Simulation summary

Pd5 Ti2 Zr1 (space group Imm2) was studied in r2SCAN (remark: doubtful: the cell and its end members may not have kept one structure), where its mixing enthalpy with respect to P4/mmm Ti3Pd5 and P4/mmm Zr3Pd5 equals 12.46 meV/atom.